[BEEF-vdW] AlN (aluminium nitride) [F-43m]: unit-cell volume (8 atoms) = 85.52 Å³, volume per atom = 10.69 Å³
[PET-OMAD-S (machine-learned potential)] LiBi6Se8 [R-3]: unit-cell volume (hexagonal axes, 45 atoms) = 1212 Å³, volume per atom = 26.94 Å³
[r²SCAN+rVV10] NaAgTe6 [Cmmm]: unit-cell volume (Z = 2) = 470.2 Å³, volume per atom = 29.39 Å³
[DFT-r2SCAN] SrSc2Pt3 [Pnma]: unit-cell volume (Z = 4) = 498.7 Å³